Computed values

## TiV9O25 [P21/m]
r2SCAN+U results
remark: the magnetic order is undecided
magnetic moment: 1.00 μB/formula unit

## FeMnOS [Pm]
PBE+U results
magnetic moment: 0.00 μB/formula unit

## Ga4CdAs4S [Cm]
r2SCAN results
magnetic moment: 0.00 μB/formula unit

## NiAsO3 [R-3]
r2SCAN+U results
magnetic moment: 0.00 μB/formula unit